Computed values

Q: What does DFT (r2SCAN) give for VRuB [P-62m]?
A: The vanadium 3d density of states at the Fermi energy per eV per vanadium atom is 0.96, the ruthenium 4d density of states at the Fermi energy per eV per ruthenium atom is 0.33 and the boron 2p density of states at the Fermi energy per eV per boron atom is 0.057.

Task: estimate the DFT (r2SCAN) result for CaNi4Ge6 [I-42m].
Answer: D(E<sub>F</sub>) 0.43 per eV per atom

Task: estimate the r²SCAN+rVV10 result for the (001) surface of Ba2SnTe5 [Pnma] (ending in 2 Te over Sn).
Answer: outward displacement of the outermost Te atoms relative to the slab centre 0.00 Å

Task: estimate the DFT (r2SCAN) result for Co3Ir2 [C2/m].
Answer: CIE L* 84, CIELAB a* 0.00, b* (CIELAB color) -1 and C*<sub>ab</sub> 1

Q: What does a test of r²SCAN+U's magnetic order (no splitting calculated) give for Cr6O11 [P-1] (remark: not an altermagnet)?
A: The HSE06-calculated average altermagnetic (AM) splitting of opposite-spin bands is 0.000 eV.

Task: estimate the r²SCAN+rVV10 result for PbPdCl<sub>4</sub> [#119].
Answer: average Bader charge of Pb 1.38 e, average Bader charge of Pd 0.67 e and average Bader charge of Cl -0.51 e

Q: What does DFT (r2SCAN) give for Y<sub>2</sub>Zn<sub>3</sub>Al [#8]?
A: The D(E<sub>F</sub>) is 0.46 per eV per atom.

Task: estimate the r²SCAN with HSE06 band edges result for an Al-site vacancy in MgAl<sub>2</sub>O<sub>4</sub> spinel [#227] (in the growth that favours it most).
Answer: formation energy E<sub>f</sub> of the defect with charge +3 for a Fermi level at the top of the valence band 5.23 eV, formation energy E<sub>f</sub> of the defect with charge -2 for a Fermi level at the top of the valence band 10.25 eV and formation energy E<sub>f</sub> of the defect with charge -3 for a Fermi level at the top of the valence band 13.92 eV